First-principles data

## Cd1 Cu2 S1 Se3 Si1 (space group Cm)
DFT (r2SCAN) results
unit cell volume: 344.1 Å³
number of atoms in the cell: 16

## Br2 Yb1 (space group Pnnm)
DFT (r2SCAN) results
unit cell volume (6 atoms): 196.9 Å³
volume per atom: 32.82 Å³

## Cs2 O8 V3 (space group P4bm)
DFT (r2SCAN) results
unit cell volume (Z = 2): 483.3 Å³
volume per atom: 18.59 Å³

## Sn2Si3Ge5 (space group R3m)
DFT (LDA) results
unit cell volume (hexagonal axes, 30 atoms): 693.3 Å³

## Ag4 La1 Y3 (space group P4/mmm)
DFT (r2SCAN) results
unit cell volume: 197.8 Å³
number of atoms in the cell: 8

## ZrNiZnSi2 (space group I-4m2)
TM results
unit cell volume (10 atoms): 141.5 Å³

## zinc blende BP
DFT-PBE results
unit cell volume (Z = 4): 94.27 Å³

## Cu2 Fe1 Pd1 (space group I-4m2)
DFT-PBEsol results
unit cell volume (8 atoms): 98.51 Å³

## Cl2 N2 Pb2 Si1 (space group C2/m)
rVV10 results
unit cell volume: 312.3 Å³
number of atoms in the cell: 14

## B2 Ba3 N4 (space group P2_12_12_1)
DFT (r2SCAN) results
unit cell volume (36 atoms): 697.3 Å³

## Al3 Ir1 Ni1 Rh1 Zr3 (space group P-6)
DFT (r2SCAN) results
unit cell volume (9 atoms): 150.9 Å³

## Hg2 S1 Se1 Te1 Zn1 (space group P2_1)
DFT-PBEsol results
unit cell volume: 323.4 Å³
number of formula units Z: 2
volume per atom: 26.95 Å³

## B1 Y6 (space group R-3m)
DFT (r2SCAN) results
unit cell volume (hexagonal axes): 1200 Å³
number of formula units Z: 6

## Hf1 Nb2 (space group Cmcm)
DFT (r2SCAN) results
unit cell volume (Z = 4): 232.3 Å³
volume per atom: 19.36 Å³

## Se7 W1 Zr2 (space group Pm)
r2SCAN+rVV10 results
unit cell volume (20 atoms): 477.4 Å³
volume per atom: 23.87 Å³

## Ag1 F1 Hg1 O1 (space group Cmcm)
r2SCAN+rVV10 results
unit cell volume: 254.6 Å³
number of formula units Z: 4

## In1 Mg1 (space group P4/mmm)
DFT-PBE results
unit cell volume: 47.14 Å³
number of formula units Z: 1

## Ca1 O2 Sr1 (space group P-4m2)
DFT-PBEsol results
unit cell volume: 76.86 Å³
number of formula units Z: 1

## NiSnBi2 (space group P3m1)
DFT (r2SCAN) results
unit cell volume: 123.7 Å³
number of formula units Z: 1
volume per atom: 30.93 Å³

## TaNb2CN2 (space group P-6m2)
DFT-PBE results
unit cell volume: 66.74 Å³
number of formula units Z: 1

## N2 V1 W1 (space group Pmm2)
PET-OMat-S (machine-learned potential) results
unit cell volume (4 atoms): 38.14 Å³

## Ta1 W7 (space group C2/m)
hybrid DFT (HSE06) results
unit cell volume (Z = 2): 256.5 Å³
volume per atom: 16.03 Å³

## Ca1 P4 (space group P2_1/c)
r2SCAN+D3(BJ)-ATM results
unit cell volume: 228.0 Å³
number of formula units Z: 2
volume per atom: 22.80 Å³

## Fe1 Li1 O2 (space group Immm)
r2SCAN+U results
unit cell volume: 213.9 Å³
number of formula units Z: 4

## Mo2CuAl9 (space group P312)
MS-PBEl results
unit cell volume (Z = 1): 181.1 Å³

## Co1 Ga1 Pt1 Zn1 (space group F-43m)
AM05 results
remark: not the ground state
unit cell volume: 205.6 Å³
number of formula units Z: 4

## Al1 B2 N3 (space group I-4m2)
DFT-PBEsol results
unit cell volume (Z = 2): 87.31 Å³

## Cs2 F6 Rb1 Sc1 (space group Fm-3m)
hybrid DFT (HSE06) results
unit cell volume (Z = 4): 844.2 Å³

## C2 Ga1 Ni1 W4 (space group P-6m2)
DFT (r2SCAN) results
unit cell volume (Z = 1): 103.0 Å³

## Ni14 Sb1 V1 (space group P4/mmm)
DFT (r2SCAN) results
unit cell volume (Z = 1): 178.4 Å³

## Fe1 V3 (space group Pm-3n)
AM05 results
unit cell volume: 96.61 Å³
number of atoms in the cell: 8

## Al2 S4 Zn1 (space group I-4)
DFT (r2SCAN) results
unit cell volume: 292.2 Å³
number of atoms in the cell: 14